| crystal | symmetry | functional | remark | result |
|---|---|---|---|---|
| monoclinic Ag₂Pt₃Pd₃ | P2/m, no. 10 | HSEsol | - | unit cell volume (Z = 1) 120.1 Å³ |
| orthorhombic NiSc₂As | Amm2, no. 38 | r2SCAN meta-GGA | - | unit cell volume 141.2 Å³; number of atoms in the cell 8 |
| tetragonal RhZrHf₂ | P4/mmm, no. 123 | HSE06 hybrid DFT | - | unit cell volume (Z = 1) 79.46 Å³ |
| trigonal MgPbS₂ | P3m1, no. 156 | r2SCAN meta-GGA | - | unit cell volume (4 atoms) 112.6 Å³; volume per atom 28.15 Å³ |
| FeCoP | Pnma | CHGNet 0.3.0 (machine-learned potential) | - | unit cell volume (Z = 4) 129.3 Å³ |
| tetragonal Ga₃Cu₄PdY₂ | P4̄m2, no. 115 | r2SCAN meta-GGA | - | unit cell volume (10 atoms) 168.5 Å³; volume per atom 16.85 Å³ |
| cubic cobalt | P4₁32, no. 213 | r2SCAN meta-GGA | - | unit cell volume 218.2 Å³; number of atoms in the cell 20 |
| tetragonal manganese arsenide | P4/nmm, no. 129 | r2SCAN meta-GGA | - | unit cell volume 87.20 Å³; number of atoms in the cell 4 |
| tetragonal AuNaCs₂O | P4/mmm, no. 123 | vdW-DF3-opt2 | - | unit cell volume 156.6 Å³; number of atoms in the cell 5 |
| tetragonal MgPt₅ | P4/mmm, no. 123 | r2SCAN meta-GGA | - | unit cell volume 91.90 Å³; number of atoms in the cell 6; volume per atom 15.32 Å³ |
| trigonal RuCrW₂N₄ | P3m1, no. 156 | r2SCAN meta-GGA | - | unit cell volume (8 atoms) 77.16 Å³ |
| Nb4W2PtCu | R-3m | r2SCAN meta-GGA | - | unit cell volume (hexagonal axes) 395.4 Å³; number of formula units Z 3 |
| Fe3GeO4 | I-42m | PET-OMat-S (machine-learned potential) | not the ground state | unit cell volume 225.6 Å³; number of atoms in the cell 16 |
| face-centered cubic molybdenum | - | PET-MAD-S 1.6 (machine-learned potential) | - | unit cell volume (4 atoms) 63.85 Å³; volume per atom 15.96 Å³ |
| cubic Ag₃Ba₄Ge₂₀ | Pm3̄n, no. 223 | AM05 | - | unit cell volume 1265 Å³; number of atoms in the cell 54 |
| tetragonal In₃₆Au₁₇Pd | P4/mmm, no. 123 | r2SCAN meta-GGA | - | unit cell volume 1268 Å³; number of formula units Z 1 |
| cubic InTl | Fd3̄m, no. 227 | DFT-LDA | - | unit cell volume 838.3 Å³; number of formula units Z 16 |
| tetragonal AgMgSc | P4/nmm, no. 129 | r2SCAN meta-GGA | - | unit cell volume (Z = 2) 122.9 Å³ |
| trigonal La₉C₄₈O₈ | P3̄m1, no. 164 | r2SCAN+rVV10 | - | unit cell volume 716.3 Å³; number of formula units Z 1 |
| tetragonal Zr₂Ge | I4/mcm, no. 140 | DFT (PBEsol) | - | unit cell volume 233.2 Å³; number of formula units Z 4 |
| hexagonal GaFe₃Ge₂ | P6/mmm, no. 191 | r2SCAN meta-GGA | - | unit cell volume 87.18 Å³; number of atoms in the cell 6 |
| orthorhombic SnZnV₆ | Amm2, no. 38 | r2SCAN meta-GGA | - | unit cell volume 232.2 Å³; number of atoms in the cell 16; volume per atom 14.51 Å³ |
| tetragonal NiCoScSi₂ | I4̄m2, no. 119 | r2SCAN meta-GGA | - | unit cell volume 136.7 Å³; number of atoms in the cell 10 |
| A15 Nb3Al | Pm-3n | r2SCAN meta-GGA | - | unit cell volume (8 atoms) 139.1 Å³; volume per atom 17.39 Å³ |